Simulation summary

| crystal | symmetry | system | functional | remark | result |
|---|---|---|---|---|---|
| AuAg8Ca3 | R3m | - | r²SCAN | - | formation energy from the elements -0.24 eV atom⁻¹ |
| K3GaF6 (potassium hexafluorogallate) | R-3 | - | r2SCAN + spin-orbit coupling | - | spin-orbit-induced spin splitting in the valence band 0.00 meV; valence-band spin-splitting strength α_v 0.00 eV Å; spin-splitting energy ΔE (CB) 0.00 meV; spin-splitting coefficient α_CB 0.00 eV Å |
| Ni14Y3Ca | R3m | - | r2SCAN + spin-orbit coupling | - | magnetic anisotropy energy (MAE) 0.0077 meV per magnetic atom; spin-only saturation magnetization μ₀M_s 0.19 T |
| anatase titanium dioxide | I41/amd | H–Al complex (H_i–Al_Ti) | HSE06 | the host may rearrange around Al_Ti(+1) | E_bind (positive = bound) for Fermi level at the host's own trapped hole's level 0.04 eV |